Computed values

Al1 C3 Mo2 Nb2 (space group P63/mmc, hexagonal); DFT (r2SCAN); NN Mo–C separation 2.08 angstrom; NN Nb–C separation 2.22 angstrom; NN Mo–Al separation 2.85 angstrom
La4 Rh3 (211) surface (space group I-43d, cubic), top layer a half layer of La, then La and Rh; DFT (r2SCAN); mean E_surf 0.95 J m-2; mean direction-averaged surface stress (tensile positive) 1.3 N/m
C18H14N2O5 (space group Cmc21, orthorhombic); hybrid DFT (HSE06); theoretical Eg^dir 3.48 eV; theoretical SOC-corrected band gap 3.48 eV
ordered Ba0.8Sr0.2O (space group I4/m, tetragonal), free holes; HSE06+SOC; S at carrier concentration 1e+18 cm⁻³ and T = 900 K 803 μV/K; S at carrier concentration 1e+19 cm⁻³ and T = 900 K 605 μV/K; S at carrier concentration 1e+20 cm⁻³ and T = 900 K 408 μV/K; S at carrier concentration 1e+21 cm⁻³ and T = 900 K 222 μV/K
Ba1 Cu1 Pd1 Sn2 (space group I-4m2, tetragonal); DFT (r2SCAN); spectral width of the hyperbolic regime 0.00 eV; absorptive part ε2 of the interband dielectric function averaged from 800 to 2500 nm 18
C1 Se2 (space group Pa-3, cubic); hybrid DFT (HSE06); theoretical minimum direct energy gap 3.294 eV; hole conductivity effective mass (directional harmonic mean) 1.128 m_0
Nb6 Ru1 Zn1 (221) surface (space group Pm-3, cubic); DFT (r2SCAN); surface energy σ 2.63 J m-2
GaTiSbO6 (space group P42nm); r²SCAN shifted to the HSE06 gap; n∞ 2.09; electronic dielectric constant 4.38; n at 589 nm 2.15; birefringence in the long-wavelength limit 0.127; birefringence Δn at 589 nm 0.134; Abbe number 27
NiPdRhS4 (space group Imma); DFT (r2SCAN); shear modulus of elasticity 32.4 GPa; Young's modulus 89.3 GPa; transverse contraction ratio 0.38; crystallographic density Dx 5.64 g/cm3; bulk modulus 124 GPa; Ranganathan–Ostoja-Starzewski anisotropy index 0.06
BaAu4Sb4 (space group P42/n); r²SCAN+rVV10; Fermi-level DOS projected onto Ba 5d orbitals (per eV per Ba atom) 0.22; Fermi-level DOS projected onto Au 5d orbitals (per eV per Au atom) 0.087; Fermi-level DOS projected onto Sb 5s orbitals (per eV per Sb atom) 0.024; Fermi-level DOS projected onto Sb 5p orbitals (per eV per Sb atom) 0.42
In3 O4 P1 (space group P63, hexagonal); DFT (r2SCAN); highest polar LO phonon frequency 1011 cm-1
Al2 Ca3 O6 (space group I4/mmm, tetragonal), Fe_{Al} center; r²SCAN with HSE06 band edges; (+/0) thermodynamic transition level below the conduction band edge 3.22 eV; (0/-) thermodynamic transition level above the valence band edge 2.79 eV; (0/-) thermodynamic transition level below the conduction band edge 1.41 eV; (-/2-) thermodynamic transition level above the valence band edge 3.79 eV; (-/2-) thermodynamic transition level below the conduction band edge 0.42 eV
Ga6 O32 Ti6 Zn11 (space group R-3m, rhombohedral); hybrid DFT (HSE06); average volume per atom 10.8 Å3/atom
C8H24Cl4N2Pb (space group Cmc21, orthorhombic); r²SCAN+rVV10; highest phonon frequency ω_max 3420 cm-1; average phonon frequency 1250 cm-1; TD derived from the average phonon frequency 2397 K; largest gap in the vibrational density of states (VDOS) 1342 cm-1; zero-point vibrational energy (ZPVE) 232.4 meV atom⁻¹; cV(298 K) 0.738 J g⁻¹ K⁻¹
Bi1 O7 Y3 (space group P-1, triclinic); DFT (r2SCAN); me* (DOS) 0.81 m_0; effective density of states for electrons at T = 300 K 1.8e+19 per cm³; E_CB2 − E_CB1 0.90 eV; effective mass of holes 3.7 m_0; hole DOS effective mass 5.2 m_0; effective density of states for holes at T = 300 K 3e+20 per cm³
Be1 Cd3 Se6 Zn2 (space group P3m1, trigonal); LMBJ; theoretical Eg 2.10 eV
Cu1 Ga2 La1 Rh1 (space group P4/nmm, tetragonal); DFT (r2SCAN); EFG Vzz (La) 6.33 ×10²¹ V/m²; electric field gradient asymmetry η at the lanthanum nucleus 0.00; absolute value of the nuclear quadrupole coupling constant of lanthanum 31.5 MHz; La NQR frequency ν_NQR (highest line) 6.76 MHz; EFG Vzz (Rh) -3.85 ×10²¹ V/m²; electric field gradient asymmetry η at the rhodium nucleus 0.00
Ra3Os2O9 (space group R-3m); DFT (r2SCAN); total magnetic moment per atom 0.00 μ_B/atom
Cl4 Cs1 Na2 Rb1 (space group P2/m, monoclinic); r²SCAN+rVV10; electron effective mass along b 0.42 m_0; electron effective mass me* along the a direction 0.42 m_0; electron effective mass perpendicular to the ab plane 0.47 m_0
Hf1 O4 Si1 (space group I41/amd, tetragonal), H_{i}-Va_{Hf}; hybrid DFT (HSE06) (remark: v_Hf–H_i(-5) may not be converged; v_Hf(-4) may not be converged); complex binding energy for Va_{Hf}^{4-} + H_{i}^{-} -> (Va_{Hf}-H_{i})^{5-} (positive if bound) -0.92 eV
Co5 Ga3 (001) surface (space group Cmmm, orthorhombic); DFT (r2SCAN); surface energy σ 1.83 J m-2
Cd1 Te1, Fe_{Cd} center, growth conditions giving the lowest defect formation energy; r²SCAN+rVV10 with HSE06 band edges; defect formation energy E^f for a mid-gap Fermi level 0.49 eV
B1 Ni2 (space group I4/mcm, tetragonal), dilute O_{B} center; DFT (r2SCAN); solution energy at the solubility limit 5.05 eV; volume change 4.0 Å³ per solute atom
Ba4AlBi8 (space group Pmm2); r²SCAN+rVV10; Bi 6p-band center vs. EF (occupied states) -2.25 eV